With HSE, we obtain for AgBi2VO6 [R3, rhombohedral] a calculated energy band gap of 2.66 eV.

Calculations on NbW5Mo [Fmm2, orthorhombic] (-2% (010) biaxial strain) with HSE03 yield a calculated energy band gap of 0.00 eV.

Calculations on Rh4GaAlSn2 [Pmmm, orthorhombic] with DFT-LDA yield a calculated energy band gap of 0.00 eV.

Calculations on SbTeSe [C2/m, monoclinic] with HSE yield a calculated energy band gap of 0.30 eV.